DFT results

r2SCAN+rVV10 predicts that RuN3Cl2 in P-1 has an enthalpy of formation of -0.49 eV per atom. r2SCAN+U gives Ca2VWO6 in P21/c a C11 of 256 GPa, a C12 of 126 GPa, a C13 of 86.3 GPa, a C22 of 260 GPa, a C23 of 86.5 GPa and a C33 of 305 GPa. r2SCAN, for the best-conducting or the mean polarisation predicts that the strontium vanadium molybdenum oxide Sr2VMoO6 in P4/mmm has an energy of the lowest-lying plasmon mode for the most conducting or the mean polarization of 2.11 eV. DFT (r2SCAN) predicts that the hafnium titanium oxide Hf3TiO8 in P-1 has a linear thermal expansion coefficient α_a at 300 K of 8.4 ppm/K, a b-axis CTE at 300 K of 17.3 ppm/K and a c-axis CTE at 300 K of -2.6 ppm/K. HSE06+D3 gives a 2D slab of titanium dichloride (TiCl2) in Fmm2 (layer count 1) a cleavage energy of 0.24 J/m^2. r2SCAN+rVV10 predicts that the barium palladium silver antimonide Ba2PdAgSb2 in P-6m2 has an interband contribution to ε_2 at 0.5 eV of 8.8, an interband contribution to ε_2 at 0.75 eV of 17, an interband contribution to ε_2 at 1 eV of 10, an interband contribution to ε_2 at 1.25 eV of 2.9, an interband contribution to ε_2 at 1.5 eV of 5.1 and an interband contribution to ε_2 at 2 eV of 9.4. DFT (r2SCAN) predicts that the niobium indium antimonide Nb12In3Sb in Pmmm has a Nb 4d electron count per atom (filled states) of 4.3, a normalized first moment of the occupied Nb 4d projected density of states about E_F of -1.74 eV, an In 5s electron count per atom (filled states) of 1.0, a normalized first moment of the occupied In 5s projected density of states about E_F of -6.48 eV, an In 5p electron count per atom (filled states) of 2.3 and a normalized first moment of the occupied In 5p projected density of states about E_F of -2.52 eV. DFT (r2SCAN) gives intermetallic FeRhIr4 in Pmmm a shortest Ir–Ir bond length of 2.63 Å, a NN Fe–Ir separation of 2.65 Å and a shortest Rh–Rh bond length of 2.71 Å.